First-principles data

formula	symmetry	system	theory	specific surface energy of the easiest face in its most favourable termination [J/m²]	work function Φ for the most stable facet and termination [eV]	exposed Pt fraction on the most stable surface (top view) [%]
tantalum platinum boride (Ta7PtB8)	No. 59	element: Pt	DFT (r2SCAN)	2.34	5.47	78